Simulation summary

compound, space group, system, functional, remark, result
Cs2AgNbSe4, Fddd, -, r²SCAN+rVV10, -, elastic tensor component C11 56.6 GPa; elastic tensor component C12 14.0 GPa; elastic tensor component C13 7.6 GPa; elastic tensor component C22 23.0 GPa; elastic tensor component C23 11.0 GPa; elastic tensor component C33 25.6 GPa
Rb2GeS3, C2/m, electron self-trapping, r²SCAN+rVV10, -, energy gain of the trapped state over the delocalized state 0.36 eV; energy level below the conduction band minimum 1.36 eV; lattice deformation energy 1.00 eV; barrier height for site-to-site hopping 0.30 eV
C13H14N2O6S, P-1, -, r²SCAN+rVV10, -, electron DOS mass mde 6.6 m0; effective density of states in the conduction band at 300 K 4.3e+20 per cm³; gap to the next-higher conduction band 0.06 eV; effective mass (holes) 13 m0; density of states effective mass of holes 8.1 m0; effective density of states in the valence band at 300 K 5.8e+20 per cm³
Sr5In5Si, P-6m2, -, DFT-r2SCAN, -, average volume of strontium atoms by Bader partitioning 23.6 Å^3; average volume of indium atoms by Bader partitioning 34.3 Å^3; average volume of silicon atoms by Bader partitioning 61.4 Å^3
langasite-type BTGS, -, -, DFT-r2SCAN, -, strongest infrared line wavenumber 870 1/cm; absolute infrared intensity of the most intense band 2255 km/mol; total infrared intensity 17315 km/mol; highest polar LO phonon frequency 1028 1/cm
calcium peroxide, I4/mmm, -, DFT-r2SCAN, -, magnetization M 0.00 μ_B/atom
Al2Mo4O9, C2/m, -, r²SCAN+U, -, calculated lowest direct bandgap 3.10 eV
hexagonal terbium trihydride, -, -, DFT-r2SCAN, -, interband transition threshold 2.07 eV; opaque-surface solar absorptance α_sol 76 %; visible light transmission (VLT) through a 10 nm film 74 %; bandwidth of hyperbolic dispersion 0.00 eV; average interband contribution to Im(ε) in the 800–2500 nm range 0.00
C14H11ClN2O, P-1, -, r²SCAN+rVV10, -, electron occupation of the 2p subshell per carbon atom 2.7; centroid of the occupied C 2p PDOS (E_VBM = 0) -5.02 eV; electron occupation of the 1s subshell per hydrogen atom 0.6; centroid of the occupied H 1s PDOS (E_VBM = 0) -6.41 eV; electron occupation of the 2p subshell per oxygen atom 4.7; centroid of the occupied O 2p PDOS (E_VBM = 0) -4.30 eV
HgS, Pmmn, "(100) surface, 8.4 Å film", SCAN+rVV10, -, CBM depth below vacuum 4.98 eV
β-Ca3Al2N4, -, N-on-Al antisite defect (N_Al), DFT-HSE06, -, (2+/+) level relative to the valence band maximum 1.28 eV; (2+/+) level's depth below the conduction band minimum 2.46 eV; (+/0) level relative to the valence band maximum 1.47 eV; donor ionization energy (+/0) 2.28 eV; acceptor ionization energy (0/-) 1.83 eV; (0/-) level's depth below the conduction band minimum 1.92 eV
amorphous Te67Ge20S13, -, -, r²SCAN with HSE06's shift, a learned potential made the glass, n(1550 nm) 4.139
Zr3SnC2, P63/mmc, -, DFT-r2SCAN, -, 4d-projected local density of states at the Fermi level per eV per zirconium atom 0.43; 5s-projected local density of states at the Fermi level per eV per tin atom 0.018; 5p-projected local density of states at the Fermi level per eV per tin atom 0.18; 2p-projected local density of states at the Fermi level per eV per carbon atom 0.059
TbVO4, I41/amd, at 600 K, DFT-r2SCAN, -, frequency below which phonons contribute 50% of κL 64 1/cm; frequency below which phonons contribute 90% of κL 234 1/cm
NaTbS2, R-3m, -, DFT-PBEsol, -, largest local spin magnetic moment μ_spin 5.774 Bohr magnetons
Hf6Zn6O, Fd-3m, -, DFT-r2SCAN, -, g(EF) 0.80 per eV per atom